According to PET-OMAD-S (machine-learned potential), NaNbS3 (Amm2) has a cell volume of 222.5 Å³ and a number of atoms in the cell of 10.
According to MACE-MPA-0 (machine-learned potential), AuCaLaPd (F-43m) has a cell volume of 397.3 Å³, a number of atoms in the cell of 16 and a volume per atom of 24.83 Å³.
At the rev-vdW-DF2 level, CaMg2Sb2 (P-3m1) shows a cell volume (Z = 1) of 141.0 Å³ and a volume per atom of 28.20 Å³.
According to PBE+D3, ordered AlAs0.75Sb0.25 (P3m1) has a cell volume (8 atoms) of 198.2 Å³ and a volume per atom of 24.78 Å³.